Simulation summary

Rh2HfSn in Fm-3m, cubic by r²SCAN → ρ 12.43 g/cm^3, E_coh per atom 5.93 eV per atom, DOS(E_F) 0.75 per eV per atom
vanadium oxydibromide in Ama2, orthorhombic by r²SCAN+U → ρ 4.18 g/cm^3
Na3La3Mo20S46 in Pm by r²SCAN+rVV10 → ρ 4.64 g/cm^3, decomposition energy (negative if stable) 38 meV/atom, E_coh per atom 5.00 eV per atom
RhIn2 in Fddd, orthorhombic by r²SCAN → ρ 9.30 g/cm^3, decomposition energy (negative if stable) 16 meV/atom, E_coh per atom 3.83 eV per atom, DOS(E_F) 0.48 per eV per atom
antiperovskite Co3SnN by r²SCAN → ρ 9.03 g/cm^3, decomposition energy (negative if stable) 115 meV/atom, E_coh per atom 4.33 eV per atom, DOS(E_F) 0.56 per eV per atom
MgPdSb in P63mc, hexagonal by r²SCAN → ρ 6.75 g/cm^3, decomposition energy (negative if stable) 61 meV/atom, E_coh per atom 3.39 eV per atom, DOS(E_F) 0.41 per eV per atom
ZrNSe in P-3m1, trigonal by r²SCAN+rVV10 → ρ 5.96 g/cm^3, decomposition energy (negative if stable) 204 meV/atom, E_coh per atom 5.92 eV per atom, DOS(E_F) 0.19 per eV per atom
MoCrP2 in P63/mmc, hexagonal by r²SCAN → ρ 6.07 g/cm^3, decomposition energy (negative if stable) 14 meV/atom, E_coh per atom 4.60 eV per atom, DOS(E_F) 0.31 per eV per atom